1. BaInF5 [#71]: r²SCAN mh* along c 0.61 m_e, hole effective mass along [100] 2.9 m_e
2. BaSr5Ag6 [#65]: r²SCAN Bader partial charge averaged over Ba sites 1.09 e, Bader partial charge averaged over Sr sites 1.29 e, Bader partial charge averaged over Ag sites -1.26 e
3. Cs2Cu3CoF10 [#2]: r²SCAN+U number of electrons in occupied 2p states per F atom 5.7, centroid of the occupied F 2p PDOS (E_VBM = 0) -3.74 eV
4. PrRuGe [P4/nmm]: r²SCAN energy below which phonons contribute half of the electrical resistivity at 77 K 11 meV
5. La4PS3 [#139]: r²SCAN+rVV10 density of states at the Fermi energy 0.46 per eV per atom
6. RhAu5Zn6 [Immm]: r²SCAN interband ε2 averaged over 800–2500 nm 40
7. ordered Mg0.75Zn0.25O [#215], oxygen vacancy (V(O)): r²SCAN with HSE06 band edges (remark: further charges may be stable) double donor level (+2/+1) above Ev 2.06 eV, double donor level (+2/+1) below Ec 2.39 eV, donor level (+1/0) above Ev 2.71 eV, donor level (+1/0) below Ec 1.74 eV
8. MgZrNiCu [F-43m]: r²SCAN calculated electronic band gap 0.00 eV
9. ScMoV4 [#216]: PET-OMAD-S (machine-learned potential) min. optical phonon freq. at Γ (imag. as negative) 129.7 cm⁻¹
10. Ir6ZnGa5 [Cmmm]: r²SCAN minimum iridium–gallium bond distance d_min 2.59 Å, minimum iridium–zinc bond distance d_min 2.63 Å
11. HgZnTe2 [Pmn21]: r²SCAN+rVV10 shifted to the HSE06 gap refractive index along the a axis at 589 nm 3.31, RI at 589 nm (along b) 3.43, RI at 589 nm (along c) 3.32
12. Cd3Sn2Se2Te3 [#12], (001) plane strained biaxially by +0.75%: r²SCAN+SOC density of states within about 0.2 eV of the Fermi energy 0.079 states/eV per atom